| compound | space group | method | remark | magnetic moment [μB per formula unit] |
|---|---|---|---|---|
| Mn₇SiO₁₆ | P2/c, monoclinic | r²SCAN+U | the magnetic order is undecided | 3.00 |
| K₂Zn₃O₄ | C2/c, monoclinic | hybrid DFT (HSE06) | - | 0.00 |
| Cu₃ZnPo₄ | I4̄2m, tetragonal | r²SCAN+rVV10 | - | 0.00 |
| Li₃Rh₂Si₂ | I4̄3m, cubic | DFT (r2SCAN) | - | 0.00 |